Computed values

With r2SCAN, we obtain for a (001) slab of Pd4CaSr2Sb3 (space group P-4m2) (terminated by CaSb over Pd) a work function Φ of 2.76 eV.

With r2SCAN, we obtain for a (10-11) slab of Ti5C4N (space group R-3m) (terminated by a half layer of N over Ti) a work function Φ of 3.91 eV.

With PBEsol, we obtain for an ultrathin sheet of Nb2HfSe6 a work function Φ of 5.13 eV.

Calculations on a (001) slab of Al3AuLa (space group I4mm) (terminated by La over Al) with r2SCAN yield a work function Φ of 2.76 eV.

Calculations on a (301) slab of CuTa2 (space group I4/mcm) with r2SCAN yield a work function Φ of 4.03 eV.

Calculations on a (001) slab of Al6GaAuLa2 (space group P4mm) (terminated by Ga over 2 Al) with r2SCAN yield a work function Φ of 4.61 eV.

With r2SCAN+rVV10, we obtain for a (010) slab of Sn2CuSb3 (space group Cc) a work function Φ of 4.58 eV.

Calculations on a (010) slab of zeta-Fe2N-type divanadium carbide (terminated by V2C over V2C) with r2SCAN yield a work function Φ of 3.56 eV.